Simulation summary

Experiment gives HfSiO4 (amorphous) at ambient pressure a band gap of 6.0 eV. HfSiO4 (I41/amd) (at 10 GPa) was studied in PBE0, where its computed E$_g$ equals 8.34 eV.

Within HSE06, PdSO$_4$ (C2/c, no. 15) is found to have a computed E$_g$ of 3.15 eV.

Within HSE06, LiMo$_2$SbO$_8$ (C2/c, no. 15) is found to have a computed E$_g$ of 2.80 eV.

Within HSE06, H$_8$Zn$_3$P$_2$O$_{12}$ (P2$_1$/c, no. 14) is found to have a computed E$_g$ of 5.97 eV.

Within HSE06, Am$_2$O$_2$(CO$_3$) (Cmcm, no. 63) is found to have a computed E$_g$ of 2.93 eV.

Sc3AsP2 (P-3m1) was studied in HSE06, where its computed E$_g$ equals 0.00 eV.

Within r2SCAN, Zr2NbB6 (P6/mmm) is found to have a computed E$_g$ of 0.00 eV.

Within MS0, Zn4TeSSe2 (P222_1, No. 17) ((2,2) superlattice) is found to have a computed E$_g$ of 1.50 eV.

Within HSE12, TiPdPtTe$_3$Se$_3$ (R3, no. 146) is found to have a computed E$_g$ of 0.61 eV.

Ti$_4$Ru$_6$Bi$_2$SbAs (Cm, no. 8) was studied in HSE06, where its computed E$_g$ equals 0.96 eV.

Within TPSSh, InAl2NP2 (I-4m2) (-3% uniaxial strain along [001]) is found to have a computed E$_g$ of 1.19 eV.

YCd2SbO6 (R3) (+0.75% shear strain between [0001] and [11-20]) was studied in r2SCAN, where its computed E$_g$ equals 2.50 eV.

CsMnBr$_3$ (P6$_3$/mmc, no. 194) was studied in vdW-DF-C09 (remark: not the ground state), where its computed E$_g$ equals 0.86 eV.

antifluorite Na2S (Fm-3m) was studied in HSE06, where its computed E$_g$ equals 3.53 eV.

Gd$_2$Ir$_3$Zn (R$\bar{3}$m, no. 166) was studied in r2SCAN, where its computed E$_g$ equals 0.00 eV.

Within vdW-DF3-opt1, MoP4 (C2/m) is found to have a computed E$_g$ of 0.00 eV.

ScAg$_5$ (P4/mmm, no. 123) was studied in HSE06, where its computed E$_g$ equals 0.00 eV.

Measurements on LiInTe2 (I-42d) find a band gap of 1.46 eV (chalcopyrite). chalcopyrite LiInTe$_2$ (I$\bar{4}$2d, no. 122) (after r2SCAN+rVV10 structural relaxation) was studied in r2SCANh, where its computed E$_g$ equals 2.45 eV.

Ag2CuGeS4 (I-4) was studied in r2SCAN, where its computed E$_g$ equals 0.00 eV.

Sn$_2$Te$_5$ (C2/m, no. 12) was studied in HSE06, where its computed E$_g$ equals 0.39 eV.

Within HSE06, Na$_3$NpS$_4$ (P2/c, no. 13) is found to have a computed E$_g$ of 1.06 eV.

Within HSE06, CsLi$_3$Ti$_2$F$_{12}$ (P312, no. 149) is found to have a computed E$_g$ of 6.57 eV.

Within HISS, Hf$_3$NbO$_8$ (Cmmm, no. 65) (ε_[010] = +4.5%, uniaxial) is found to have a computed E$_g$ of 0.00 eV.

Within HSE06, the Sr$_5$Ca$_2$(001) surface (C2/m, no. 12) (9.1 Å thick layer) is found to have a computed E$_g$ of 0.00 eV.

Within LDA, Cd$_2$BN$_2$Cl (C2/c, no. 15) is found to have a computed E$_g$ of 1.40 eV.

MgZnHfO$_4$ (Cm, no. 8) was studied in HSE06, where its computed E$_g$ equals 4.90 eV.

Within HSE06, Sr$_2$PtO$_4$ (Cmce, no. 64) is found to have a computed E$_g$ of 1.57 eV.

C15H9F5N2O2 (P-1) was studied in r2SCAN+rVV10, where its computed E$_g$ equals 3.36 eV.

Na2BiGaBr6 (R3) was studied in r2SCAN+rVV10, where its computed E$_g$ equals 2.39 eV.

GaV$_2$O$_4$ (I4$_1$/amd, no. 141) was studied in HSE06, where its computed E$_g$ equals 0.00 eV.

Sc$_2$TeS$_2$ (Immm, no. 71) was studied in HSE06, where its computed E$_g$ equals 1.65 eV.

ScNi$_2$Zn$_4$ (I4/mmm, no. 139) was studied in r2SCAN, where its computed E$_g$ equals 0.00 eV.